DFT results

[r2SCAN+rVV10] amorphous 70.9In₂O₃-29.1SiO₂ (mol%) (remark: a learned potential made the glass): vibrational entropy at 300 K = 2.54 k_B per atom, zero point energy E_ZP = 68.2 meV atom⁻¹
[r2SCAN+rVV10] amorphous Si70Al16Zr14 oxynitride with 38% N (remark: a learned potential made the glass): vibrational entropy at 300 K = 1.58 k_B per atom, zero point energy E_ZP = 99.9 meV atom⁻¹
[r2SCAN+rVV10] amorphous 52.7In₂O₃·47.3ZnO (remark: a learned potential made the glass): vibrational entropy at 300 K = 2.75 k_B per atom, zero point energy E_ZP = 58.5 meV atom⁻¹
[r²SCAN] amorphous Co56Fe23B21 (remark: a learned potential made the glass): vibrational entropy at 300 K = 3.02 k_B per atom, zero point energy E_ZP = 49.0 meV atom⁻¹
[r2SCAN+rVV10] a-Si₁₀B₂₀N₃₀H₄₀ (density 1.727 g/cm³) (remark: a learned potential made the glass): vibrational entropy at 300 K = 1.013 k_B per atom, zero point energy E_ZP = 187 meV atom⁻¹
[r2SCAN+rVV10] amorphous 43.9In₂O₃-36GeO₂-20.1ZrO₂ (mol%) (remark: a learned potential made the glass): vibrational entropy at 300 K = 2.53 k_B per atom, zero point energy E_ZP = 66.3 meV atom⁻¹
[r²SCAN] Ni₈₀B₁₈Si₂ amorphous alloy (remark: a learned potential made the glass): vibrational entropy at 300 K = 3.16 k_B per atom, zero point energy E_ZP = 47.1 meV atom⁻¹
[r2SCAN+rVV10] amorphous 33.6Al₂O₃-26.4Y₂O₃-40HfO₂ (mol%) (remark: a learned potential made the glass): vibrational entropy at 300 K = 2.16 k_B per atom, zero point energy E_ZP = 74.2 meV atom⁻¹
[r2SCAN+rVV10] amorphous 59SiO₂-10.2Al₂O₃-10.2B₂O₃-20.5CaO (mol%) (remark: a learned potential made the glass): vibrational entropy at 300 K = 1.82 k_B per atom, zero point energy E_ZP = 100 meV atom⁻¹
[r2SCAN+rVV10] amorphous C59H32Si9 at 2.151 g/cm³ (remark: a learned potential made the glass): vibrational entropy at 300 K = 0.744 k_B per atom, zero point energy E_ZP = 200 meV atom⁻¹
[r²SCAN] Co₄₀Fe₄₀Hf₂₀ amorphous alloy (remark: a learned potential made the glass; some cells are partly ordered): vibrational entropy at 300 K = 3.92 k_B per atom, zero point energy E_ZP = 33.0 meV atom⁻¹
[r2SCAN+rVV10] amorphous Ge46Se49Te5 (remark: a learned potential made the glass): vibrational entropy at 300 K = 4.88 k_B per atom, zero point energy E_ZP = 26.0 meV atom⁻¹
[r2SCAN+rVV10] amorphous 60Al₂O₃-24HfO₂-16SrO (mol%) (remark: a learned potential made the glass): vibrational entropy at 300 K = 1.89 k_B per atom, zero point energy E_ZP = 83.4 meV atom⁻¹
[r2SCAN+rVV10] a-Hf₀.₇La₀.₃O₁.₁₀₅N₀.₄₉₇ (remark: a learned potential made the glass): vibrational entropy at 300 K = 2.73 k_B per atom, zero point energy E_ZP = 61.8 meV atom⁻¹
[r2SCAN+rVV10] a-Ge₂₀As₃₀Se₅₀ (remark: a learned potential made the glass): vibrational entropy at 300 K = 4.79 k_B per atom, zero point energy E_ZP = 28.0 meV atom⁻¹
[r2SCAN+rVV10] amorphous 20.1La₂O₃-35.1GeO₂-35.1TiO₂-9.7Ta₂O₅ (mol%) (remark: a learned potential made the glass): vibrational entropy at 300 K = 2.45 k_B per atom, zero point energy E_ZP = 69.3 meV atom⁻¹
[r2SCAN+rVV10] amorphous 47.9MgO-22.7Al₂O₃-29.4HfO₂ (mol%) (remark: a learned potential made the glass): vibrational entropy at 300 K = 1.95 k_B per atom, zero point energy E_ZP = 78.3 meV atom⁻¹
[r2SCAN+rVV10] a-Ge₁₈Se₈₂ (remark: a learned potential made the glass): vibrational entropy at 300 K = 5.03 k_B per atom, zero point energy E_ZP = 26.9 meV atom⁻¹
[r2SCAN+rVV10] amorphous Al40Zn34In26 oxide (remark: a learned potential made the glass): vibrational entropy at 300 K = 2.30 k_B per atom, zero point energy E_ZP = 72.3 meV atom⁻¹
[r2SCAN+rVV10] amorphous Hf66Si25Al9 oxide (remark: a learned potential made the glass): vibrational entropy at 300 K = 2.20 k_B per atom, zero point energy E_ZP = 78.5 meV atom⁻¹
[r2SCAN+rVV10] a-Si₀.₇Y₀.₂₄Al₀.₀₆O₀.₇₄N₀.₇₄ (remark: a learned potential made the glass): vibrational entropy at 300 K = 1.67 k_B per atom, zero point energy E_ZP = 97.1 meV atom⁻¹
[r2SCAN+rVV10] a-Ge₃₀As₂₁Se₄₉ (remark: a learned potential made the glass): vibrational entropy at 300 K = 4.71 k_B per atom, zero point energy E_ZP = 28.1 meV atom⁻¹
[r2SCAN+rVV10] a-As₁₈Se₈₂ (remark: a learned potential made the glass): vibrational entropy at 300 K = 5.27 k_B per atom, zero point energy E_ZP = 24.9 meV atom⁻¹
[r2SCAN+rVV10] amorphous 78.6In₂O₃·21.4SnO₂ (remark: a learned potential made the glass): vibrational entropy at 300 K = 2.68 k_B per atom, zero point energy E_ZP = 60.9 meV atom⁻¹
[r2SCAN+rVV10] amorphous Si62Al38 oxynitride with 50% N (remark: a learned potential made the glass): vibrational entropy at 300 K = 1.42 k_B per atom, zero point energy E_ZP = 103 meV atom⁻¹
[r2SCAN+rVV10] amorphous 19B₂O₃-27.4GeO₂-27.4ZrO₂-26.2SiO₂ (mol%) (remark: a learned potential made the glass): vibrational entropy at 300 K = 1.98 k_B per atom, zero point energy E_ZP = 96.8 meV atom⁻¹
[r2SCAN+rVV10] a-In₁₉Ge₁₃Se₆₈ (remark: a learned potential made the glass): vibrational entropy at 300 K = 4.98 k_B per atom, zero point energy E_ZP = 25.8 meV atom⁻¹
[r2SCAN+rVV10] a-B₀.₃₄Y₀.₃Si₀.₁₉Al₀.₁₇O₁.₄₇₈N₀.₀₇₈ (remark: a learned potential made the glass): vibrational entropy at 300 K = 1.83 k_B per atom, zero point energy E_ZP = 98.1 meV atom⁻¹
[r2SCAN+rVV10] a-B₀.₆₂Ca₀.₂₁Si₀.₁₇O₀.₈₆₈N₀.₄₀₈ (remark: a learned potential made the glass): vibrational entropy at 300 K = 1.59 k_B per atom, zero point energy E_ZP = 116 meV atom⁻¹
[r2SCAN+rVV10] a-Ge₃₆In₅Se₅₉ (remark: a learned potential made the glass): vibrational entropy at 300 K = 4.82 k_B per atom, zero point energy E_ZP = 27.0 meV atom⁻¹
[r2SCAN+rVV10] amorphous Hf38Zr24Ta21Nb17 oxide (remark: a learned potential made the glass): vibrational entropy at 300 K = 2.36 k_B per atom, zero point energy E_ZP = 69.8 meV atom⁻¹
[r2SCAN+rVV10] a-As₂₆Se₆₉S₅ (remark: a learned potential made the glass): vibrational entropy at 300 K = 5.10 k_B per atom, zero point energy E_ZP = 26.3 meV atom⁻¹